DFT (r2SCAN) predicts that Sc4Si2N (Pbam, no. 55) has a conventional cell volume (14 atoms) of 253.4 Å³.